Simulation summary

| crystal | symmetry | case | method | result |
|---|---|---|---|---|
| Sr<sub>2</sub>CaPbTe<sub>4</sub> | P2/m, no. 10 | +0.5% uniaxial strain along [001] | HSE06 hybrid DFT | lowest optical phonon frequency at Γ (imaginary shown as negative) 41.05 cm⁻¹ |
| KRbRuS<sub>2</sub>Cl<sub>4</sub> | I-4m2, no. 119 | - | r2SCAN+D3(BJ) | theoretical direct band gap 0.818 eV |
| PbFCl-type NdSF | - | p-type transport | HSE06 hybrid DFT | Seebeck coefficient S at T = 900 K and doping concentration 1e+18 cm⁻³ 714 μV/K; Seebeck coefficient S at T = 900 K and doping concentration 1e+19 cm⁻³ 516 μV/K; Seebeck coefficient S at T = 900 K and doping concentration 1e+20 cm⁻³ 320 μV/K; Seebeck coefficient S at T = 900 K and doping concentration 1e+21 cm⁻³ 148 μV/K |
| Sc<sub>5</sub>Ge<sub>3</sub>S | P6<sub>3</sub>/mcm, no. 193 | - | r2SCAN meta-GGA | 400–700 nm absorption cross section per volume of a sphere in water in the small-particle limit 13 μm²/μm³; 700–1350 nm absorption cross section per volume of a sphere in water in the small-particle limit 5.6 μm²/μm³ |
| Cd<sub>7</sub>Se<sub>5</sub>Te<sub>2</sub> | R3m, no. 160 | - | HSE06 hybrid DFT | theoretical direct band gap 0.921 eV |
| Hf<sub>2</sub>CuRh | P4/mmm, no. 123 | - | PET-OMat-S (machine-learned potential) | heat of formation -0.5 eV per atom |
| Y2AuPd3 | P4mm | +1% uniaxial strain along [100] | DFT (PBEsol) | average volume per atom 19 Å^3/atom |
| CuIn<sub>2</sub> | P4/mmm, no. 123 | - | DFT (PBEsol) | heat of formation 0.1 eV per atom |
| Cu<sub>2</sub>HgSiSe<sub>4</sub> | I-42m, no. 121 | - | r2SCAN meta-GGA | heat of formation -0.4 eV per atom |
| Ba<sub>3</sub>Pd<sub>4</sub>In<sub>4</sub> | Immm, no. 71 | - | r2SCAN meta-GGA | electronic DOS at the Fermi energy 0.39 per eV per atom |
| BaMn2O4(O2)2 | Fddd | - | r2SCAN shifted to the HSE06 gap | n<sub>∞</sub> 2.20; ε<sub>∞</sub> 4.86; refractive index at 589 nm 2.50; zero-frequency electronic birefringence Δn(0) 0.506; 589 nm birefringence 0.784; photon energy at which the direct absorption coefficient reaches 1 μm⁻¹ 2.32 eV |
| Mg2Ru5SiB2 | P4/mbm | - | r2SCAN meta-GGA | orbital-resolved DOS at E<sub>F</sub> for Ru 4d (eV⁻¹ per Ru atom) 1.12; orbital-resolved DOS at E<sub>F</sub> for Si 3p (eV⁻¹ per Si atom) 0.22; orbital-resolved DOS at E<sub>F</sub> for B 2p (eV⁻¹ per B atom) 0.18 |